Al1 La3 Se7 V1 in P6₃, hexagonal (evaluated at temperature T = 600 K) was studied in r2SCAN+rVV10, where its lattice thermal conductivity along the a axis equals 0.68 W m-1 K-1, its κ_ph ∥ b equals 0.68 W m-1 K-1 and its κ_L along c equals 1.0 W m-1 K-1.
Within r2SCAN+rVV10, MnSbS2Cl in Pnma is found to have a highest spin moment in any atom-centred sphere of 4.31 Bohr magnetons and an E(best non-AM order) − E(best AM order) of -6.1 meV per magnetic atom.